Calculated properties

* Zn0.6875Cd0.3125Se/Zn0.5625Mg0.4375S0.125Se0.6875Te0.1875 on Zn0.875Cd0.125Se(001): HSE06 with spin–orbit coupling CBO (second layer − the first layer) 0.445 eV, VBO (first layer − the second layer) 0.0283 eV, computed E_g(first layer) 1.90 eV, computed E_g(second layer) 2.37 eV